Computed values

HfRuIr6 in No. 123 was studied in DFT (r2SCAN), where its electrical resistivity at 300 K equals 16.1 μΩ·cm.

Within r2SCAN+rVV10, Rb6H2ICl3 in No. 12 is found to have a hull distance of 45 meV per atom, a cohesive energy of 2.73 eV per atom, a calculated density of 2.91 g/cm3 and a formation energy with SOC of -1.472 eV per atom.